DFT results

MACE-MPA-0 (machine-learned potential) predicts that Al2 Ta1 Zn1 (P4/mmm) has a volume of 16 Å³ per atom.